Calculated properties

We ran r²SCAN on Sc3GeS2 [P-3m1, no. 164] (remark: metallic, and in good metals electrons carry most of the heat) and found that its κe (Wiedemann–Franz, 300 K) is 20 W m⁻¹ K⁻¹, its ratio of bulk to shear moduli (K/G) is 1.51, its longitudinal acoustic velocity is 6.51 km s⁻¹, its transverse sound velocity is 3.86 km s⁻¹, its average speed of sound is 4.28 km s⁻¹, its Debye temperature TD is 478 K and its κ_min is 1.1 W m⁻¹ K⁻¹.
We ran r²SCAN on RuRhTe4 [P2_1/c, no. 14] and found that its N(E) within ~0.4 eV of EF is 0.518 states/eV per atom.
We ran HSE on the point defect Li(Be) in chalcopyrite BeSiAs2 and found that its charge-state transition level (0/-) referenced to the VBM is 0.06 eV and its charge-state transition level (0/-) under the CBM is 1.60 eV.
We ran PET-MAD-S 1.6 (machine-learned potential) on Ti4RuPd [P4/mmm, no. 123] and found that its G_Hill is 62.14 GPa, its Hill Young's modulus EH is 161.1 GPa, its c11 is 221.2 GPa, its c12 is 83.82 GPa, its c13 is 106.1 GPa and its c33 is 159.4 GPa.
We ran DD-RSH-CAM on the point defect H(i) in Y3InO6 [R-3, no. 148] and found that its charge-state transition level (+/-) referenced to the VBM is 4.79 eV and its charge-state transition level (+/-) under the CBM is 1.79 eV.
When Ba2Ta6O15(SeO3)2 [C2/m] is calculated with r²SCAN, the F_vib(50 K) is 65 meV atom⁻¹, the F_vib(100 K) is 63 meV atom⁻¹, the F_vib(200 K) is 52 meV atom⁻¹, the F_vib(298 K) is 33 meV atom⁻¹, the F_vib(600 K) is -61 meV atom⁻¹ and the F_vib(1000 K) is -241 meV atom⁻¹.
We ran r2SCAN shifted to the HSE06 gap on perovskite strontium niobium oxynitride and found that its computed absorption onset energy minus bandgap is 0.24 eV, its lowest photon energy with direct absorption coefficient α_dir ≥ 10 μm⁻¹ is 2.24 eV and its theoretical maximum power conversion efficiency of a 0.5 μm thick solar cell from direct absorption is 24.2 %.
We ran GGA-PBEsol on lead zirconate [P2_1/m, no. 11] (+1.2% [010] uniaxial strain) and found that its CBM effective mass is 0.59 m₀.
When Ni (111) on top of MgWO4 (010) is calculated with r2SCAN+rVV10 (remark: this method failed a lab check: a work of adhesion's change between two substrates), the interfacial cleavage energy is 0.86 J/m2, the work of adhesion (limited to the metal's work of cohesion) is 0.86 J/m2 and the contact angle is 131 °.
We ran r2SCAN+rVV10 with HSE06 band edges on the point defect V(Te) in ordered Mg0.5Zn0.5Te [P-4m2, no. 115] (remark: further charges may be stable) and found that its charge-state transition level (2+/0) referenced to the VBM is 1.16 eV, its charge-state transition level (2+/0) under the CBM is 1.38 eV, its charge-state transition level (0/2-) referenced to the VBM is 2.14 eV and its charge-state transition level (0/2-) under the CBM is 0.41 eV.
We ran r²SCAN on orthorhombic palladium diselenide [Pbca, no. 61] and found that its formation energy from the elements is -0.33 eV/atom.
When KYTe2 [P-3m1, no. 164] is calculated with r²SCAN, the CBM effective mass is 0.60 m₀.
When Hf4CoNiP2 [Pm, no. 6] is calculated with r²SCAN (remark: metallic, and in good metals electrons carry most of the heat), the ratio of bulk to shear moduli (K/G) is 1.68, the longitudinal acoustic velocity is 5.14 km s⁻¹, the transverse sound velocity is 2.96 km s⁻¹, the average speed of sound is 3.29 km s⁻¹, the Debye temperature TD is 388 K and the κ_min is 0.97 W m⁻¹ K⁻¹.
When In6GaNAs6 [R3m, no. 160] is calculated with GGA-PBEsol, the volume per atom is 25.8 Å³ per atom.
When SrAg2TeSe [P3m1, no. 156] is calculated with r2SCAN+rVV10, the computed bandgap is 0.80 eV.
We ran r2SCAN, for the best-conducting or the mean polarisation on Ge4W3N9 [P-6m2, no. 187] and found that its threshold energy for interband transitions to give ε″ = 1 (most conductive or averaged polarisation) is 1.15 eV and its energy ħω_pl of the lowest plasma resonance (highest-conductivity or mean polarisation) is 0.85 eV.
When SrAg2AuBr8 [P2/m, no. 10] is calculated with r2SCAN+rVV10, the volume per atom is 30.8 Å³ per atom.
When CdZn2S2Se [Imm2] is calculated with LDA, the computed bandgap is 0.98 eV.
We ran HSE06+SOC on electron carriers in LaYO2 [R-3m, no. 166] and found that its thermopower S with 1e+18 carriers/cm³ at 300 K is -19 μV/K, its thermopower S with 1e+19 carriers/cm³ at 300 K is -21 μV/K, its thermopower S with 1e+20 carriers/cm³ at 300 K is -40 μV/K and its thermopower S with 1e+21 carriers/cm³ at 300 K is -39 μV/K.
When Po3Sb2 [R-3m, no. 166] is calculated with HSE06+D3(BJ) (remark: doubtful: it includes the strain energy of another functional's geometry), the formation energy from the elements is -0.03 eV/atom.
We ran r2SCAN+U on Co2Pt2O7 [Fd-3m, no. 227] and found that its N_3d(EF) of Co in states/(eV·Co atom) is 0.12, its N_5d(EF) of Pt in states/(eV·Pt atom) is 0.55 and its N_2p(EF) of O in states/(eV·O atom) is 0.35.
When KPdF6 [R-3m, no. 166] is calculated with r²SCAN (remark: metallic, and in good metals electrons carry most of the heat), the ratio of bulk to shear moduli (K/G) is 2.22, the longitudinal acoustic velocity is 3.28 km s⁻¹, the transverse sound velocity is 1.74 km s⁻¹, the average speed of sound is 1.95 km s⁻¹, the Debye temperature TD is 238 K and the κ_min is 0.63 W m⁻¹ K⁻¹.
When BaNiRhGe2 [I-4m2, no. 119] is calculated with r²SCAN, the DOS at the Fermi level is 0.62 per eV per atom.
When CoRu [Pmma] (at 600 K) is calculated with r²SCAN, the median free path ℓ of the phonons that carry heat is 8.0 nm, the median group velocity of heat-carrying phonons is 2.2 km s⁻¹ and the median relaxation time of heat-carrying phonons is 4.1 ps.